Simulation summary

crystal, symmetry, theory, remark, total magnetic moment per formula unit [μB]
Hf3Pd3Al2, C2/m, DFT-r2SCAN, -, 0.00
M-YbTaO4, -, DFT-r2SCAN, the magnetic order is undecided, 1.00
Li2SrMg3, P6/mmm, DFT-r2SCAN, -, 0.00
CuTiO2(TeO3), P21/c, r²SCAN+rVV10, -, 0.00
BiGa2O4, I41/amd, DFT-r2SCAN, -, 0.00
GdNi4Al, Cmmm, DFT-r2SCAN, -, 7.1
Mn2SbBi, R-3m, PBEsol+SOC, another spin order may be lower, 7.90
FePtB2, Amm2, PW91, another spin order may be lower, 1.26
FeCo2Pd2Pt, Cmmm, DFT-r2SCAN, -, 8.35
Pb2(CO3)(SeO3), R3, r²SCAN+rVV10, -, 0.00
Cs2GeO3, Cmcm, DFT-HSE06, -, 0.00
AlRhO2, R-3m, DFT-r2SCAN, -, 0.38
CaBi2Br2, P-3m1, r²SCAN+rVV10, -, 0.00
Rh2Sn6Ge, Pcca, DFT-r2SCAN, -, 0.00
Y2MnFeO6, P21/m, r²SCAN+U, -, 0.00
NdNi4Cu, Cmmm, DFT-PBEsol, -, 2.49
SrMnO3, I4/mcm, DFT-PBEsol, -, 0.00
Mg7Ga4, P-6m2, DFT-r2SCAN, -, 0.00
MoSbO5, R-3m, r²SCAN+rVV10, the magnetic order is undecided, 0.00
Ca8Fe5Al3O20, Pm, r²SCAN+U, -, 0.00
AgAu6Sc7O14, P63/m, DFT-r2SCAN, -, 0.00
Fr5I3BrCl, P4mm, r²SCAN+rVV10, -, 0.00
PaNi, Cmcm, DFT-r2SCAN, -, 0.00
Heusler NbCo2Ga, -, DFT-PBEsol, -, 1.99
CoNi2Li, P4/mmm, WC, another spin order may be lower, 2.54
NaBiV2O6, P1, DFT-r2SCAN, -, 0.00
CeBiHf6Si8O32, Cm, DFT-r2SCAN, the magnetic order is undecided, 1.00
KNaTa2O6, R3m, DFT-r2SCAN, -, 0.00
CoF2, Pbca, r²SCAN+U, -, 0.00
CaBe2Zn9, I41/amd, DFT-r2SCAN, -, 0.00
CeAlBO5, P21/c, DFT-r2SCAN, -, 0.00
Nb2C, P-3m1, DFT-r2SCAN, -, 0.00